Calculated properties

Within DFT-LDA, rhombohedral NiFeCo$_2$S$_6$ (R3, no. 146) (-0.75% uniaxial deformation along [0001]) is found to have an electronic density of states near the Fermi level (within about 0.2 eV) of 0.468 states/eV per atom.